Computed values

With MACE-MPA-0 (machine-learned potential), we obtain for GeC2O6 in C222 a conventional cell volume (18 atoms) of 193.8 Å³.
Calculations on cubic InAuTi in F-43m with WC yield a conventional cell volume of 245.0 Å³ and a number of formula units Z of 4.